Calculations on Hf2TaSe4Te2 in C2/m with HSE06+D3(BJ) yield a volume of 24.0 Å³/atom. Calculations on Ba$_3$Au$_4$Al$_4$ in Cmcm with r2SCAN yield a volume of 25.5 Å³/atom. With r2SCAN, we obtain for coesite (SiO2) in C2/c an onset of strong absorption (10 per μm) of 8.402 eV, a reflectance at 589 nm of 5.125 %, a refractive index at 589 nm of 1.585, an extinction coefficient at 589 nm of 0.000, a refractive index at 193 nm of 1.725 and an extinction coefficient at 193 nm of 0.000. In the lab, it shows a refractive index of 1.59 (coesite, at 589 nm, mean index). With r2SCAN, we obtain for KPH$_2$S$_2$ in C2/c an electron effective mass of 0.84 m_e.